Computed values

| formula | symmetry | system | theory | result | expt. |
|---|---|---|---|---|---|
| Ru2IrSi3(110) surface | P4/mmm | 4.2-Å-thick slab | PBEsol+DMFT | electronic heat capacity coefficient γ 9.300 mJ/(mol K²) | - |
| Mg2Ir2AgZn5 | P4/mbm | - | r2SCAN | energy above hull 90 meV/atom; cohesive energy 3.02 eV/atom; states at Fermi level 0.22 per eV per atom; unenhanced Sommerfeld coefficient 5.1 mJ/(mol K²); density 8.96 g/cm³; formation energy with spin-orbit coupling -0.224 eV/atom | - |
| La8CuMn7O24 | P4/mmm | - | r²SCAN+U | energy above hull 43 meV/atom; states at Fermi level 0.08 per eV per atom; unenhanced Sommerfeld coefficient 7.2 mJ/(mol K²); density 6.83 g/cm³ | - |
| Sc2Fe2Al | Immm | - | PBEsol+DMFT | electronic heat capacity coefficient γ 33.170 mJ/(mol K²) | - |
| CuHgCr4S8 | F-43m | - | r2SCAN | energy above hull 22 meV/atom; cohesive energy 3.85 eV/atom; states at Fermi level 0.38 per eV per atom; unenhanced Sommerfeld coefficient 12.6 mJ/(mol K²); density 4.73 g/cm³; formation energy with spin-orbit coupling -0.855 eV/atom | - |
| CaPd2SbH | Cmcm | - | r2SCAN | energy above hull 7 meV/atom; cohesive energy 3.74 eV/atom; states at Fermi level 0.29 per eV per atom; unenhanced Sommerfeld coefficient 3.40 mJ/(mol K²); density 7.13 g/cm³; formation energy with spin-orbit coupling -0.705 eV/atom | - |
| Ba4SrIn | P4/mmm | - | r2SCAN | energy above hull 32 meV/atom; cohesive energy 2.27 eV/atom; states at Fermi level 0.44 per eV per atom; unenhanced Sommerfeld coefficient 6.24 mJ/(mol K²); density 3.70 g/cm³ | - |
| TaNiAu | Imm2 | - | r2SCAN | energy above hull 56 meV/atom; cohesive energy 5.50 eV/atom; states at Fermi level 0.52 per eV per atom; unenhanced Sommerfeld coefficient 3.72 mJ/(mol K²); density 16.08 g/cm³; formation energy with spin-orbit coupling -0.189 eV/atom | - |
| ZrCrIn5 | P4/mmm | - | r2SCAN | energy above hull 77 meV/atom; cohesive energy 3.16 eV/atom; states at Fermi level 0.39 per eV per atom; unenhanced Sommerfeld coefficient 6.37 mJ/(mol K²); density 7.59 g/cm³ | - |
| Hf6FeRh5 | Cmmm | - | r2SCAN | energy above hull 52 meV/atom; cohesive energy 6.61 eV/atom; states at Fermi level 0.69 per eV per atom; unenhanced Sommerfeld coefficient 19.6 mJ/(mol K²); density 13.33 g/cm³; formation energy with spin-orbit coupling -0.778 eV/atom | - |
| Mn2TiSi | P4/mmm | - | r2SCAN | energy above hull 121 meV/atom; cohesive energy 4.33 eV/atom; states at Fermi level 0.62 per eV per atom; unenhanced Sommerfeld coefficient 5.88 mJ/(mol K²); density 6.12 g/cm³ | - |
| Zr2AuGa | P4/mmm | - | r2SCAN | energy above hull 85 meV/atom; cohesive energy 4.99 eV/atom; states at Fermi level 0.84 per eV per atom; unenhanced Sommerfeld coefficient 7.88 mJ/(mol K²); density 9.81 g/cm³; formation energy with spin-orbit coupling -0.594 eV/atom | - |
| Ba2AgZn4Ge3 | P-4m2 | - | r2SCAN | energy above hull 28 meV/atom; cohesive energy 2.84 eV/atom; states at Fermi level 0.33 per eV per atom; unenhanced Sommerfeld coefficient 7.7 mJ/(mol K²); density 6.56 g/cm³ | - |
| Pd5Au4 | C2/m | - | r2SCAN | energy above hull 6 meV/atom; cohesive energy 3.89 eV/atom; states at Fermi level 0.85 per eV per atom; unenhanced Sommerfeld coefficient 18.00 mJ/(mol K²); density 15.18 g/cm³; formation energy with spin-orbit coupling -0.104 eV/atom | - |
| Zr5Ir | C2/m | - | r2SCAN | energy above hull 75 meV/atom; cohesive energy 6.24 eV/atom; states at Fermi level 1.13 per eV per atom; unenhanced Sommerfeld coefficient 16.02 mJ/(mol K²); density 8.45 g/cm³; formation energy with spin-orbit coupling -0.305 eV/atom | - |
| NbAu2Co | P4/mmm | in the unit cell of NbIr2Co | PBEsol+DMFT | electronic heat capacity coefficient γ 21.984 mJ/(mol K²) | - |
| Sc8RuAg2 | C2/m | - | r2SCAN | energy above hull 23 meV/atom; cohesive energy 4.28 eV/atom; states at Fermi level 0.36 per eV per atom; unenhanced Sommerfeld coefficient 9.3 mJ/(mol K²); density 4.76 g/cm³ | - |
| Ba2TiRuO6 | P4/mmm | P4/mmm order with 67% unlike pairs | PBEsol+DMFT | electronic heat capacity coefficient γ 35.16 mJ/(mol K²) | - |
| MoAs2 | Cmc21 | - | PBEsol+DMFT | electronic heat capacity coefficient γ 1.701 mJ/(mol K²) | - |
| Cr2GaC MAX phase | P6_3/mmc | - | PBEsol+DMFT | electronic heat capacity coefficient γ 10.520 mJ/(mol K²) | Sommerfeld coefficient = 20.248 mJ/(mol K²) (Cr2AlC type, specific heat) |
| PdPtSe4 | C2/m | - | r²SCAN+rVV10 | energy above hull 3 meV/atom; cohesive energy 3.94 eV/atom; states at Fermi level 0.31 per eV per atom; unenhanced Sommerfeld coefficient 4.44 mJ/(mol K²); density 8.40 g/cm³; formation energy with spin-orbit coupling -0.376 eV/atom | - |
| DyZnGa | P63/mmc | - | r2SCAN | energy above hull 29 meV/atom; states at Fermi level 0.38 per eV per atom; unenhanced Sommerfeld coefficient 2.73 mJ/(mol K²); density 8.29 g/cm³ | - |
| CoSc(BO3)2 | R-3 | - | r²SCAN, quasi-harmonic to first order, at constant pressure, with the electrons' part, if any | heat capacity at constant pressure at 300 K by r2SCAN 150 J/(mol K) | - |
| CuZr2N3 | R-3m | - | a learned potential, quasi-harmonic to first order, at constant pressure, without any electrons' part, on a structure that the potential relaxed and DFT didn't | heat capacity at constant pressure at 300 K by a learned potential 114.6 J/(mol K) | - |